Calculated properties

With r2SCAN with HSE06 band edges, we obtain for Si on As's site in SrZr4(AsO4)6 [R-3] (remark: further charges may be stable) a transition level above valence band (0/-1) of 1.47 eV and a transition level below conduction band (0/-1) of 4.94 eV.
With DFT-HSE06, we obtain for F on O's site in BiInO3 [Pna21] (site 4a at 0.17 0.16 0.23) a transition level above valence band (+1/-1) of 3.26 eV and a transition level below conduction band (+1/-1) of 0.91 eV.
With r2SCAN+rVV10 with HSE06 band edges, we obtain for a Fe-on-Ga substitution (Fe(Ga)) in GaBi3S6 [Cmc21, No. 36] (remark: further charges may be stable) a transition level above valence band (+3/+1) of 0.42 eV, a transition level below conduction band (+3/+1) of 1.72 eV, a transition level above valence band (+1/0) of 0.42 eV, a transition level below conduction band (+1/0) of 1.72 eV, a transition level above valence band (0/-1) of 1.60 eV and a transition level below conduction band (0/-1) of 0.54 eV.
With DD-RSH-CAM, we obtain for an Ag monovacancy (V(Ag)) in AlHg2AgTe4 [I-42m, No. 121] a transition level above valence band (0/-1) of 0.02 eV and a transition level below conduction band (0/-1) of 1.19 eV.
With DFT-HSE06, we obtain for a C monovacancy (V(C)) in C10H14Cl2N4O7P2 [C2/c, No. 15] (remark: further charges may be stable) a transition level above valence band (+2/+1) of 1.08 eV, a transition level below conduction band (+2/+1) of 2.53 eV, a transition level above valence band (+1/0) of 1.17 eV, a transition level below conduction band (+1/0) of 2.44 eV, a transition level above valence band (0/-1) of 2.63 eV and a transition level below conduction band (0/-1) of 0.98 eV.
With DD-RSH-CAM, we obtain for a Zr antisite on the Ba site (Zr(Ba)) in cubic perovskite ZrBaO3 a transition level above valence band (+2/+1) of 4.58 eV, a transition level below conduction band (+2/+1) of 1.24 eV, a transition level above valence band (+1/0) of 5.27 eV, a transition level below conduction band (+1/0) of 0.54 eV, a transition level above valence band (0/-1) of 5.32 eV and a transition level below conduction band (0/-1) of 0.49 eV.
Calculations on a Mg-on-Y substitution (Mg(Y)) in Cu3Y3Sb4 [I-43d, No. 220] with DFT-HSE06 yield a transition level above valence band (0/-1) of 0.01 eV and a transition level below conduction band (0/-1) of 0.61 eV.
Calculations on N on Se's site in Na3Tm2InSe6 [C2/m] (site 4i at 0.25 0 0.73) with r2SCAN+rVV10 with HSE06 band edges (remark: 4f levels left out) yield a transition level above valence band (0/-1) of 0.43 eV and a transition level below conduction band (0/-1) of 1.77 eV.
With DFT-r2SCAN, we obtain for the complex formed by a C-on-S substitution and a S monovacancy (C(S)–V(S)) in 2H-MoS2 a transition level above valence band (0/-1) of 0.63 eV and a transition level above valence band (-1/-2) of 1.11 eV.
Calculations on a H interstitial defect (H(i)) in ordered In0.125Ga0.875As [F-43m, No. 216] with DFT-HSE06 yield a transition level above valence band (+1/-1) of 0.86 eV and a transition level below conduction band (+1/-1) of 0.19 eV.
Calculations on an O monovacancy (V(O)) in Al3Sr3Ge2SbO14 [P321, No. 150] (2d (1/3, 2/3, z) with z = 0.82) with DFT-HSE06 (remark: further charges may be stable) yield a transition level above valence band (+2/0) of 2.30 eV and a transition level below conduction band (+2/0) of 3.17 eV.
With DFT-HSE06, we obtain for the complex formed by a B-on-C substitution and a Sc-on-Si substitution (B(C)–Sc(Si)) in 4H-SiC (remark: B_C–Sc_Si can rearrange into a lower defect) a transition level above valence band (0/-1) of 1.34 eV, a transition level below conduction band (0/-1) of 1.80 eV, a transition level above valence band (-1/-2) of 2.39 eV and a transition level below conduction band (-1/-2) of 0.75 eV.
With DFT-r2SCAN, we obtain for W on Hf's site next to interstitial O in monoclinic HfO2 [P21/c] a transition level above valence band (0/-1) of 2.71 eV.
Calculations on a H interstitial defect (H(i)) in barylite-1O (Be2BaSi2O7) with DFT-HSE06 yield a transition level above valence band (+1/-1) of 4.80 eV and a transition level below conduction band (+1/-1) of 2.83 eV.
Calculations on a Cr interstitial defect (Cr(i)) in MgO with DD-RSH-CAM yield a transition level above valence band (+3/+2) of 3.88 eV, a transition level below conduction band (+3/+2) of 4.69 eV, a transition level above valence band (+2/+1) of 5.60 eV, a transition level below conduction band (+2/+1) of 2.97 eV, a transition level above valence band (+1/0) of 7.38 eV and a transition level below conduction band (+1/0) of 1.18 eV.
Calculations on interstitial Si (Si(i)) in BeNa2SiO4 [P21/c, No. 14] with DFT-HSE06 yield a transition level above valence band (+2/0) of 4.30 eV, a transition level below conduction band (+2/0) of 2.22 eV, a transition level above valence band (0/-1) of 5.09 eV and a transition level below conduction band (0/-1) of 1.44 eV.
With DFT-r2SCAN, we obtain for the complex formed by a C-on-N substitution and a Si-on-Al substitution (C(N)–Si(Al)) in AlN a transition level above valence band (+2/+1) of -0.39 eV and a transition level above valence band (+1/0) of 0.49 eV.
With PBE0, we obtain for Hf on Zr's site next to Ta on Zr's site in monoclinic ZrO2 [P21/c] a transition level above valence band (+1/0) of 4.97 eV.
With r2SCAN+rVV10 with HSE06 band edges, we obtain for Al on Mg's site in Sr2MgSb2 [Cmc21] a transition level above valence band (+1/0) of 1.34 eV and a transition level below conduction band (+1/0) of 0.02 eV.
With r2SCAN+rVV10 with HSE06 band edges, we obtain for a S monovacancy (V(S)) in Al2MgS4 [R-3m, No. 166] (multiplicity 6, Wyckoff letter c, fractional position 0, 0, 0.3) (remark: further charges may be stable) a transition level above valence band (+2/0) of 1.34 eV and a transition level below conduction band (+2/0) of 1.64 eV.
Calculations on a Ba antisite on the Mg site (Ba(Mg)) in MgBaAsF [P4/nmm, No. 129] with r2SCAN with HSE06 band edges yield a transition level above valence band (+1/0) of 0.31 eV and a transition level below conduction band (+1/0) of 1.89 eV.
Calculations on a F monovacancy (V(F)) in CdHF13As2 [P21/c, No. 14] (4e site (0.35, 0.72, 0.16)) with r2SCAN with HSE06 band edges (remark: From another starting structure this defect rearranged the whole cell, so a lower form exists, its energies are upper limits, and its levels may be wrong) yield a transition level above valence band (+1/0) of 4.37 eV, a transition level below conduction band (+1/0) of 2.62 eV, a transition level above valence band (0/-1) of 4.81 eV and a transition level below conduction band (0/-1) of 2.18 eV.
With r2SCAN with HSE06 band edges, we obtain for Pm on Ga's site in Ga2SiSe [I-42d] (remark: 4f levels left out) a transition level above valence band (+2/0) of 0.35 eV and a transition level below conduction band (+2/0) of 1.40 eV.
With DFT-HSE06, we obtain for Nd on Zn's site in ZnZrNb2O8 [P2] (remark: further charges may be stable; 4f levels left out) a transition level above valence band (+1/0) of 4.20 eV and a transition level below conduction band (+1/0) of 0.65 eV.
Calculations on the complex formed by an Al-on-Si substitution and a N monovacancy (Al(Si)–V(N)) in beta-Si3N4 with DFT-r2SCAN (remark: at or just beyond a band edge in HSE06) yield a transition level above valence band (-2/-3) of 5.44 eV.
Calculations on a Ge-on-Al substitution (Ge(Al)) in AlSiO glass (atomic ratio Al:Si:O = 25:12.5:62.5) (site-to-site average) with DFT-r2SCAN (remark: the same calculation in HSE06 failed its lab check; a learned potential made the glass) yield a transition level above valence band (+1/0) of 2.76 eV, a transition level above valence band (0/-1) of 2.38 eV and a transition level above valence band (+1/-1) of 2.57 eV.
Calculations on F on O's site next to Ge on La's site in hexagonal La2O3 [P-3m1] with DFT-r2SCAN (remark: the host may rearrange around F_O–Ge_La(-2)) yield a transition level above valence band (0/-2) of 3.67 eV and a transition level above valence band (-2/-4) of 3.67 eV.
With DFT-HSE06, we obtain for a Se-on-S substitution (Se(S)) in PtP2S6 [C2, No. 5] (multiplicity 4, Wyckoff letter c, fractional position 0.24, 0.16, 0.24) a transition level above valence band (-2/-3) of 1.71 eV and a transition level below conduction band (-2/-3) of 0.20 eV.
Calculations on a F-on-O substitution (F(O)) in γ-Y2Si2O7 (4e site (0.29, 0.55, 0.14)) with DFT-HSE06 (remark: further charges may be stable) yield a transition level above valence band (+1/-1) of 4.97 eV and a transition level below conduction band (+1/-1) of 1.75 eV.
Calculations on a Mg monovacancy (V(Mg)) in MgTe2O5 [Pbcn, No. 60] with DFT-HSE06 yield a transition level above valence band (0/-1) of 0.05 eV, a transition level below conduction band (0/-1) of 3.32 eV, a transition level above valence band (-1/-2) of 0.19 eV and a transition level below conduction band (-1/-2) of 3.18 eV.
With DFT-HSE06, we obtain for the complex formed by a Ga monovacancy and an O monovacancy (V(Ga)–V(O)) in monoclinic Ga2O3 (remark: v_Ga–v_O can rearrange into a lower defect) a transition level above valence band (0/-1) of 1.84 eV and a transition level below conduction band (0/-1) of 2.35 eV.
With r2SCAN with HSE06 band edges, we obtain for a Ce-on-Zn substitution (Ce(Zn)) in ilmenite-type TiZnO3 [R-3, No. 148] a transition level above valence band (+2/+1) of 2.93 eV, a transition level below conduction band (+2/+1) of 1.84 eV, a transition level above valence band (+1/0) of 4.56 eV and a transition level below conduction band (+1/0) of 0.21 eV.